Task: estimate the r²SCAN result for SrCaPd2Zn in Imm2.
Answer: distance to the convex hull 8 meV/atom, cohesive energy (E_coh) 3.36 eV/atom, D(E_F) 0.43 per eV per atom, bare Sommerfeld coefficient 5.05 mJ/(mol K²) and density 5.96 g/cc

Task: estimate the r²SCAN result for AgZn2InS4 in I-42m.
Answer: vib. entropy (50 K) 40.0 J/(mol K), vib. entropy (100 K) 99.2 J/(mol K), vib. entropy (200 K) 196.8 J/(mol K), vib. entropy (298 K) 266.4 J/(mol K), vib. entropy (600 K) 400.0 J/(mol K) and vib. entropy (1000 K) 500.0 J/(mol K)

Task: estimate the r²SCAN result for Ti4As3 in I-43d.
Answer: distance to the convex hull 39 meV/atom, cohesive energy (E_coh) 4.90 eV/atom, D(E_F) 0.84 per eV per atom, bare Sommerfeld coefficient 13.79 mJ/(mol K²) and density 6.15 g/cc

Task: estimate the r²SCAN+U result for AgNiPd2O6 in C2/m.
Answer: heat capacity at constant volume (50 K) 32 J/(mol K), heat capacity at constant volume (100 K) 71 J/(mol K), heat capacity at constant volume (200 K) 145 J/(mol K), heat capacity at constant volume (298 K) 188 J/(mol K), heat capacity at constant volume (600 K) 231 J/(mol K) and heat capacity at constant volume (1000 K) 243 J/(mol K)

Task: estimate the r²SCAN result for TiRhAu in Cmcm.
Answer: distance to the convex hull 42 meV/atom, cohesive energy (E_coh) 5.12 eV/atom, D(E_F) 0.58 per eV per atom, bare Sommerfeld coefficient 4.14 mJ/(mol K²), density 12.24 g/cc and heat of formation with spin-orbit effects included -0.625 eV/atom

Task: estimate the r²SCAN+U result for CuNiTeO6 in P42nm.
Answer: distance to the convex hull 102 meV/atom, D(E_F) 0.07 per eV per atom, bare Sommerfeld coefficient 1.44 mJ/(mol K²), density 6.27 g/cc and heat of formation with spin-orbit effects included -0.892 eV/atom

Task: estimate the r²SCAN result for Hf6ON in R-3.
Answer: distance to the convex hull 4 meV/atom, cohesive energy (E_coh) 6.98 eV/atom, D(E_F) 0.36 per eV per atom, bare Sommerfeld coefficient 6.72 mJ/(mol K²), density 13.25 g/cc and heat of formation with spin-orbit effects included -1.255 eV/atom

Task: estimate the r²SCAN result for PrRu2Si2 in I4/mmm.
Answer: distance to the convex hull 0.0 meV/atom, D(E_F) 0.41 per eV per atom, bare Sommerfeld coefficient 4.85 mJ/(mol K²) and density 7.57 g/cc